1. Sr<sub>6</sub>CdHf(BO<sub>3</sub>)<sub>6</sub> in R-3: r2SCAN meta-GGA 298 K rms displacement ⟨u_c²⟩^(1/2) of strontium atoms 0.089 Å, Sr RMS displacement ⊥ c at 298 K 0.092 Å, 298 K rms displacement ⟨u_c²⟩^(1/2) of cadmium atoms 0.080 Å, Cd RMS displacement ⊥ c at 298 K 0.086 Å, 298 K rms displacement ⟨u_c²⟩^(1/2) of hafnium atoms 0.062 Å, Hf RMS displacement ⊥ c at 298 K 0.069 Å
2. Mg<sub>2</sub>PdO<sub>4</sub> in Imma: r2SCAN meta-GGA O a-axis RMS displacement at 298 K 0.074 Å, root mean square displacement (RMSD) of O along the crystallographic b axis at 298 K 0.068 Å, 298 K rms displacement ⟨u_c²⟩^(1/2) of oxygen atoms 0.072 Å
3. AlPS4 in I222: r²SCAN+rVV10 Al a-axis RMS displacement at 298 K 0.100 Å, root mean square displacement (RMSD) of Al along the crystallographic b axis at 298 K 0.182 Å, 298 K rms displacement ⟨u_c²⟩^(1/2) of aluminum atoms 0.184 Å, P a-axis RMS displacement at 298 K 0.099 Å, root mean square displacement (RMSD) of P along the crystallographic b axis at 298 K 0.164 Å, 298 K rms displacement ⟨u_c²⟩^(1/2) of phosphorus atoms 0.157 Å
4. YFe<sub>2</sub>Si<sub>2</sub> in I4/mmm: r2SCAN meta-GGA 298 K rms displacement ⟨u_c²⟩^(1/2) of yttrium atoms 0.074 Å, Y RMS displacement ⊥ c at 298 K 0.065 Å, 298 K rms displacement ⟨u_c²⟩^(1/2) of iron atoms 0.064 Å, Fe RMS displacement ⊥ c at 298 K 0.076 Å, 298 K rms displacement ⟨u_c²⟩^(1/2) of silicon atoms 0.070 Å, Si RMS displacement ⊥ c at 298 K 0.071 Å
5. NH<sub>4</sub>Al(CO<sub>3</sub>)(OH)<sub>2</sub> (ammonium aluminum carbonate hydroxide) in Pnma: r²SCAN+rVV10 N a-axis RMS displacement at 298 K 0.114 Å, root mean square displacement (RMSD) of N along the crystallographic b axis at 298 K 0.138 Å, 298 K rms displacement ⟨u_c²⟩^(1/2) of nitrogen atoms 0.116 Å, H a-axis RMS displacement at 298 K 0.168 Å, root mean square displacement (RMSD) of H along the crystallographic b axis at 298 K 0.179 Å, 298 K rms displacement ⟨u_c²⟩^(1/2) of hydrogen atoms 0.164 Å
6. GaAl<sub>3</sub>N<sub>4</sub> in Pm: r2SCAN meta-GGA N a-axis RMS displacement at 298 K 0.060 Å, root mean square displacement (RMSD) of N along the crystallographic b axis at 298 K 0.059 Å, 298 K rms displacement ⟨u_c²⟩^(1/2) of nitrogen atoms 0.058 Å
7. ZnGeF<sub>6</sub> (zinc hexafluorogermanate) in R-3: r2SCAN meta-GGA 298 K rms displacement ⟨u_c²⟩^(1/2) of zinc atoms 0.087 Å, Zn RMS displacement ⊥ c at 298 K 0.092 Å, 298 K rms displacement ⟨u_c²⟩^(1/2) of germanium atoms 0.075 Å, Ge RMS displacement ⊥ c at 298 K 0.080 Å, 298 K rms displacement ⟨u_c²⟩^(1/2) of fluorine atoms 0.110 Å, F RMS displacement ⊥ c at 298 K 0.109 Å
8. BaTm<sub>2</sub>O<sub>4</sub> in Pnma: r2SCAN meta-GGA O a-axis RMS displacement at 298 K 0.080 Å, root mean square displacement (RMSD) of O along the crystallographic b axis at 298 K 0.074 Å, 298 K rms displacement ⟨u_c²⟩^(1/2) of oxygen atoms 0.080 Å